Computed values

NbCr2 on Ge(111)
functional: r²SCAN
interface energy per unit area: 0.59 J/m²

interface between Hf5Si3 and Si (001), with Er segregated at the interface
functional: r²SCAN
interface energy per unit area: 0.61 J/m²

interface between Mg3La and ZnTe (001)
functional: r²SCAN
interface energy per unit area: -1.07 J/m²

TiSi on Si(001), with segregated La
functional: r²SCAN
interface energy per unit area: 1.23 J/m²

HfRh on InAs(001)
functional: r²SCAN
interface energy per unit area: 0.48 J/m²

interface between Gd and BP (110)
functional: r²SCAN
interface energy per unit area: -2.07 J/m²

Na on AlGaSb2(001)
functional: r²SCAN
interface energy per unit area: -1.22 J/m²

interface between WC and AlGaAs2 (001)
functional: r²SCAN
interface energy per unit area: 2.48 J/m²

interface between CaAu5 and 6H-SiC (000-1)
functional: r²SCAN
interface energy per unit area: 1.37 J/m²

V3Si on BP(001)
functional: r²SCAN
interface energy per unit area: 1.24 J/m²

NbCr2 on Ga2AsSb(001)
functional: r²SCAN
interface energy per unit area: 0.66 J/m²

interface between Sc5Pb3 and ZnO (0001)
functional: r²SCAN
interface energy per unit area: -5.20 J/m²

interface between Pd and ZnS (110)
functional: r²SCAN
interface energy per unit area: 0.736 J/m²

MoNi4 on CdTe(001)
functional: r²SCAN
interface energy per unit area: 1.01 J/m²

interface between α-FeSi2 and SiGe (001)
functional: r²SCAN
interface energy per unit area: 1.49 J/m²

interface between Y3Si5 and AlGaAs2 (001)
functional: r²SCAN
interface energy per unit area: -0.28 J/m²